First-principles data

Within PBE+U, Cr4PbO8 (space group R-3m) is found to have a unit-cell volume (hexagonal axes, Z = 3) of 543.7 Å³ and a volume per atom of 13.94 Å³.

InSiI5 (space group #2) was studied in r2SCAN+rVV10, where its unit-cell volume (14 atoms) equals 598.6 Å³.

intermetallic Fe10CoNi (space group #2) was studied in EAM (force field), where its unit-cell volume equals 139.8 Å³ and its number of atoms in the cell equals 12.

copper tin antimonide (Cu4SnSb10) (space group #160) was studied in DFT (PBE), where its unit-cell volume (hexagonal axes, 45 atoms) equals 1477 Å³.

gray Se was studied in r2SCAN+rVV10, where its unit-cell volume (3 atoms) equals 80.61 Å³ and its volume per atom equals 26.87 Å³.

Sc2O (space group I41/amd) was studied in DFT (PBEsol), where its unit-cell volume equals 181.4 Å³ and its number of formula units Z equals 4.

intermetallic Mn2ZnGa (space group #139) was studied in PET-OMat-S (machine-learned potential), where its unit-cell volume equals 214.6 Å³, its number of atoms in the cell equals 16 and its volume per atom equals 13.41 Å³.

intermetallic TiPtCuIn (space group #216) was studied in OFR2, where its unit-cell volume (16 atoms) equals 249.7 Å³.

Within DFT (PBE), intermetallic YbAg3 (space group #221) is found to have a unit-cell volume (4 atoms) of 85.04 Å³.

Ti2CrSi6 (space group C222) was studied in DFT (PBE), where its unit-cell volume (18 atoms) equals 240.6 Å³.

Within SevenNet-l3i5 (machine-learned potential), tin germanide (SnGe2) (space group #164) is found to have a unit-cell volume of 164.2 Å³, a number of formula units Z of 2 and a volume per atom of 27.37 Å³.

Mg3ZnSe4 (space group Pm-3m) was studied in PBE+D3(BJ), where its unit-cell volume equals 156.8 Å³, its number of formula units Z equals 1 and its volume per atom equals 19.60 Å³.